Simulation summary

Compound; Symmetry; Theory; Remark; Enthalpy of formation [eV/atom]
Sm-type yttrium; R-3m; r2SCAN meta-GGA; -; 0.00
Zn2GeO4; Cmmm; DFT (PBEsol); -; -1.53
monoclinic Na2ZnSi2O6; C2/c; r2SCAN meta-GGA; -; -2.53
HfZrMnRu; P4mm; r2SCAN meta-GGA; -; -0.38
orthorhombic WMo2O7; P212121; r2SCAN+rVV10; -; -2.20
triclinic Li4TeO5; P-1; r2SCANh; -; -1.91
rhombohedral Zn2HfGeO6; R3; r2SCAN meta-GGA; -; -2.26
tetragonal MnNiAs; P4/nmm; r2SCAN meta-GGA; -; -0.41
Sc6Rh2Au; Immm; r2SCAN meta-GGA; -; -0.68
tetragonal ordered Mg0.5Zn0.5La; P4/mmm; vdW-DF2; -; -0.27
Heusler Pd2InMg; -; SevenNet-0 (machine-learned potential); -; -0.67
RuRh7; Fm-3m; r2SCAN meta-GGA; -; 0.02
NaSn5Br12; C2/m; r2SCAN+rVV10; -; -0.86
RuCu2Al; Pmmm; r2SCAN meta-GGA; -; -0.25
tetragonal RhCu; I41/amd; DFT (PBEsol); -; 0.09
tetragonal NbNi9Ga2; P4/mmm; r2SCAN meta-GGA; -; -0.30
trigonal ordered HgSn2Se2.5Te0.5; P3m1; HSE06 hybrid DFT; doubtful: it includes the strain energy of another functional's geometry; -0.27
monoclinic Hf4Fe2Sn5; P2/m; r2SCAN meta-GGA; -; -0.18
RuOs3Si4; R3; r2SCAN meta-GGA; -; -0.46
monoclinic Y2Tc2C3; C2/m; r2SCAN meta-GGA; -; -0.45
monoclinic La5Se5S; C2/m; r2SCAN+rVV10; -; -2.30
orthorhombic CoPt6Cu5; Immm; DFT (PBEsol); -; -0.10
triclinic C10H10F6N2PPd; P-1; r2SCAN+rVV10; -; -0.70
tetragonal CsNaVF2Br4; I-4m2; DFT (PBEsol); -; -1.83